r2SCAN run on HfV5Ga6 [Cmmm] finished: bandgap calculated with spin–orbit coupling (SOC) = 0.00 eV
r2SCAN run on TmCrB4 [Pbam] finished: shear modulus μ = 219 GPa, Young's modulus E = 489 GPa, Poisson's ratio σ = 0.12, volumetric mass density = 7.66 g/cm³, bulk modulus = 211 GPa, AU = 0.06
HSE06 run on Sr3CoNbO7 [P1] finished: calculated bandgap energy = 1.48 eV
PBEsol run on Hf2SSeTe2 [Imm2] finished: density of states within about 0.2 eV of the Fermi energy = 0.205 states/eV per atom
SevenNet-l3i5 (machine-learned potential) run on Mg3Zn3SnO8 [C2/m] finished: volume per atom = 11.0 Å³ per atom
r2SCAN+U+rVV10 run on Ni6O5(OH)2 [R-3m] finished: site magnetic moment (max.) = 1.68 μB, spontaneous magnetization = 0.00 T, energy advantage of parallel spin alignment over the best alternative arrangement = -92 meV per magnetic atom
r2SCAN+U run on Ba5Mn3O12Cl [P63/m] finished: spontaneous magnetization = 0.063 T
HSE06+SOC run on AgInSe2 [Pna21], holes finished: Seebeck coefficient (1e+18 cm⁻³ doping, 900 K) = 632 uV/K, Seebeck coefficient (1e+19 cm⁻³ doping, 900 K) = 462 uV/K, Seebeck coefficient (1e+20 cm⁻³ doping, 900 K) = 272 uV/K, Seebeck coefficient (1e+21 cm⁻³ doping, 900 K) = 116 uV/K
r2SCAN run on Ag3BO3 [R-3c] finished: specific heat cv at 298 K = 0.344 J/(g K)
HSE06+D3(BJ) run on WMoS3Se [Imm2], neutral W vacancy defect, 24-atom supercell finished: calculated energy gap between occupied and unoccupied states = 0.180 eV
r2SCAN+U run on ZnAlCrO4 [Imma], at 600 K finished: lattice thermal conductivity κL = 15 W m-1 K-1, lattice thermal conductivity without isotope scattering = 15 W m-1 K-1, κL at 100 nm grain size = 9.0 W m-1 K-1, lattice thermal diffusivity αL = 3.8 mm²/s, isochoric volumetric heat capacity = 3.80 MJ/(m³ K), heat-capacity-weighted anharmonic phonon linewidth as a percentage of frequency = 1.7
r2SCAN run on BaCd(SeO3)2 [Pnma] finished: effective electron mass in the b direction = 1.4 mₑ, electron effective mass along c = 2.8 mₑ, effective electron mass in the a direction = 3.2 mₑ
r2SCAN+D3(BJ) run on AlGa3S4I4 [Cm] (remark: doubtful) finished: electron effective mass = 0.41 mₑ
PET-OMAD-S (machine-learned potential) run on Hf2PdPt5 [I4/mmm] finished: compression modulus = 221 GPa
r2SCAN+U shifted to the HSE06 gap run on Cr2TiO4 [I41/amd] finished: threshold energy for direct absorption of 1 per micrometer = 3.20 eV, calculated absorption onset energy minus bandgap = 0.45 eV, threshold energy for direct absorption of 10 per micrometer = 3.63 eV, linear absorption coefficient (direct transitions, 589 nm) = 0.00 per μm, ideal solar conversion efficiency of a 0.5 micron thick PV cell without phonon-assisted absorption = 2.4 %
r2SCAN run on ZrTiAs2Te2 [Imm2], neutral Ti vacancy defect, 30-atom supercell finished: average outward displacement of the defect's nearest neighbors = 0.008 Å, largest host-atom relaxation distance = 0.110 Å
r2SCAN run on Zr2V2SnSi [P4mm] finished: resistivity–mean free path product along the worst axis = 46.4 ×10⁻¹⁶ Ω m²
r2SCAN shifted to the HSE06 gap+SOC run on CsKAu2 [Amm2] finished: n∞ = 3.28, clamped-ion dielectric permittivity ε(∞) = 10.8, 589 nm refractive index = 2.82, Δn(λ → ∞) = 1.198, 589 nm birefringence = 0.650, threshold energy for direct absorption of 1 per micrometer = 0.40 eV
r2SCAN run on Ni4Pt3Zn [Pmma] finished: resistivity–mean free path product along the worst axis = 14.8 ×10⁻¹⁶ Ω m², current spin polarization = 42 %
r2SCAN run on EuAg2 [Imma] finished: Re(ε) at 633 nm = -9.8, imaginary part of the dielectric function at 633 nm = 15
r2SCAN+rVV10 run on SiAs2S5 [P2/c] finished: formation enthalpy = -0.34 eV/atom
r2SCAN run on AlTaO4 [Pnc2], at 300 K finished: lattice contribution to the thermal conductivity along a within one grain of size 100 nm = 5.7 W m-1 K-1, intragrain lattice thermal conductivity along b for a grain size of 100 nm = 5.2 W m-1 K-1, lattice thermal conductivity along the c axis within a single 100 nm grain = 4.2 W m-1 K-1
rev-vdW-DF2 run on CaTlSCl [R3m], sheet, 2-layer stack (remark: doubtful) finished: valence band maximum below the vacuum level = 7.10 eV
r2SCAN run on Ta3Te4 [C2/m] finished: N_5d(EF) of Ta in states/(eV·Ta atom) = 0.80, N_5s(EF) of Te in states/(eV·Te atom) = 0.009, N_5p(EF) of Te in states/(eV·Te atom) = 0.17